Calculated properties

At the r2SCAN meta-GGA level, a neutral vacant N site in GdWN3 (Pna2_1) (N-rich) shows an energy of formation of 2.14 eV.
At the r2SCAN+rVV10 level, a neutral vacant Zr site in CdI2-type ZrTe2 (Zr-rich) shows an energy of formation of 5.08 eV.
According to HSE06 hybrid DFT, a neutral vacant Se site (site 4 of 5) in a sheet of Zr4SnSe10 (30-atom cell, from the pure elements) (remark: doubtful: it includes the strain energy of another functional's geometry) has an energy of formation of 1.06 eV.
According to PET-MAD-S 1.6 (machine-learned potential), a neutral vacant Ba site (13-fold site) in Ba2SrMg (P4mm) (32-atom cell, from the pure elements) has an energy of formation of 1.31 eV.
At the r2SCAN meta-GGA level, neutral antisite Sn on the Cu sublattice (site 1 of 4) in PdAgCu4Sn2 (Pm) (32-atom cell, from the pure elements) shows an energy of formation of 0.86 eV.
At the HSE06 hybrid DFT level, neutral antisite Ca on the Ge sublattice (3-fold site) in CaZnGe (P31m) (27-atom cell, from the pure elements) (remark: doubtful: it includes the strain energy of another functional's geometry) shows an energy of formation of 4.55 eV.
According to r2SCAN+U, a neutral vacant O site in Cu3MgFe2O8 (R-3m) (site 6c at 0 0 0.25, O-rich) has an energy of formation of 1.83 eV.
At the HSE06 hybrid DFT level, a neutral Se-on-S antisite in Ba2Cu2SSe2 (C2/m) (28-atom cell, from the pure elements) shows an energy of formation of 0.41 eV.
According to AM05, a neutral vacant Bi site (8-fold site) in Ba5Bi2O2 (P4/mmm) (36-atom cell, from the pure elements) (remark: doubtful: it includes the strain energy of another functional's geometry) has an energy of formation of 2.96 eV.
According to HSE06 hybrid DFT, a neutral vacant N site in HfZrCN (I-4m2) (32-atom cell, from the pure elements) (remark: doubtful: it includes the strain energy of another functional's geometry) has an energy of formation of 3.61 eV.
According to TM, the neutral C interstitial in LaRu (P6_3/mmc) (32-atom cell, from the pure elements) (remark: doubtful: it includes the strain energy of another functional's geometry) has an energy of formation of 0.83 eV.
At the r2SCAN meta-GGA level, a neutral vacant Al site in Pd5Al3 (Pbam) (site 4h at 0.16 0.86 0.5, Al-rich) shows an energy of formation of 2.19 eV.
According to optB88-vdW, a neutral Ag vacancy in BaAgBiS3 (P21/m) (24-atom cell, from the pure elements) (remark: doubtful: it includes the strain energy of another functional's geometry) has an energy of formation of 0.70 eV.
At the HSE06 hybrid DFT level, a neutral vacant O site in rhombohedral LaGaO3 (O-rich) shows an energy of formation of 5.40 eV.
According to r2SCAN-L, neutral antisite Ca on the Fe sublattice in Ba3CaFe2O9 (P-3m1) (30-atom cell, from the pure elements) (remark: doubtful: it includes the strain energy of another functional's geometry) has an energy of formation of 1.55 eV.
At the SevenNet-l3i5 (machine-learned potential) level, a neutral vacant Fe site in CaFeSn3 (I4mm) (25-atom cell, from the pure elements) shows an energy of formation of -0.38 eV.